Simulation summary

As2Ca2OSr2 in I4/mmm, temperature: 300 K / r2SCAN+rVV10 / phonon frequency at 50% of cumulative κ_lat (grain size 100 nm) 79 cm-1 / phonon frequency at 90% of cumulative κ_lat (grain size 100 nm) 265 cm-1
β-SV3, Sb as a dilute alloying solute / r2SCAN (remark: it replaces S) / solution energy referenced to the solute chemical potential at saturation 1.82 eV / volume change 13.4 Å³ per solute atom
C9H20Br4ClN in I-4 / r2SCAN+rVV10 shifted to the HSE06 gap / E_onset (direct absorption, α = 1/μm) 4.37 eV / calculated absorption onset relative to the band gap 0.38 eV / E_onset (direct absorption, α = 10/μm) 4.39 eV / α_direct at λ = 589 nm 0.00 per μm / theoretical maximum power conversion efficiency of a 0.5 μm thick solar cell from direct absorption 0.0 %
monoclinic Nb6C5(11-1) on a cubic SrS(100) substrate / r2SCAN+rVV10 / minimum interfacial distance 2.64 Å / dipole potential step across the interface 1.81 eV
Ga2Sc2Zn in P4/mbm / r2SCAN / principal EFG component Vzz at the Sc site -2.79 ×10²¹ V/m² / (Vxx − Vyy)/Vzz at the Sc site 0.38 / modulus of the scandium nuclear quadrupole coupling e²Qq/h 14.9 MHz / position of the highest-frequency peak in the scandium NQR spectrum 3.14 MHz / principal EFG component Vzz at the Zn site 0.21 ×10²¹ V/m² / (Vxx − Vyy)/Vzz at the Zn site 0.00
Hf6NZr2 in Fm-3m / r2SCAN / colour parameter L* 81 / color coordinate a* -3 / CIELAB b* 9 / CIELAB chroma C* 9
AcCoH6 in R-3m / r2SCAN / electron effective mass for density of states calculations 2.1 mₑ / conduction band effective density of states Nc at 300 K 7.4e+19 cm^-3 / gap to the next-higher conduction band 3.02 eV / hole effective mass 12 mₑ / mh* (DOS) 33 mₑ / effective density of states at the valence band edge at 300 K 4.7e+21 cm^-3
Ca3Sn2Sr in Pmc21, mobile electrons / HSE06+SOC / absolute Seebeck coefficient S(T = 600 K) at doping level N = 1e+18 cm⁻³ -527 μV/K / absolute Seebeck coefficient S(T = 600 K) at doping level N = 1e+19 cm⁻³ -359 μV/K / absolute Seebeck coefficient S(T = 600 K) at doping level N = 1e+20 cm⁻³ -193 μV/K / absolute Seebeck coefficient S(T = 600 K) at doping level N = 1e+21 cm⁻³ -79 μV/K
GeNb3Se6 in P63/mcm / r2SCAN / heat of formation -0.88 eV atom⁻¹
AsFO2Pb in Cmcm / r2SCAN+SOC / hole-band spin splitting 0.00 meV / spin-splitting parameter α of the valence band 0.00 eV Å / magnitude of the conduction-band spin splitting 0.00 meV / coefficient α of the linear-in-k spin splitting in the conduction band 0.00 eV Å
RhSc3 in Pnma, (010) facet, slab thickness = 4.2 Å / r2SCAN / workfunction 2.77 eV
LuRuGe in Pnma / r2SCAN / intraband plasma frequency 3.26 eV / r.m.s. Fermi speed 3.02 ×10⁵ m/s / resistivity–mean free path product (ρλ) 15.0 ×10⁻¹⁶ Ω m² / minimum plasma energy ħω_p 2.27 eV / Drude plasma energy (maximum over directions) 4.13 eV / resistivity × MFP along the best axis 10.1 ×10⁻¹⁶ Ω m²
O26Si4Sr3Ta6 in P-62m, samarium incorporated on the strontium sublattice (Sm_Sr), at the chemical potential limit most favorable to the defect / r2SCAN with HSE06 band edges / formation energy (EF = Eg/2) -0.70 eV
CaC2 (calcium carbide) in I4/mmm, carbon monovacancy (V_C), at the chemical potential limit most favorable to the defect / r2SCAN with HSE06 band edges / formation energy (EF = Eg/2) 2.55 eV
Mn2P in I4/mcm / HSE06 (remark: without LO-TO splitting) / maximum zone-center phonon frequency (no LO-TO splitting) 518 cm-1
As2LaPd4 in Cmmm / r2SCAN / ε2^inter(0.5 eV) 41 / ε2^inter(0.75 eV) 33 / ε2^inter(1 eV) 27 / ε2^inter(1.25 eV) 20 / ε2^inter(1.5 eV) 17 / ε2^inter(2 eV) 15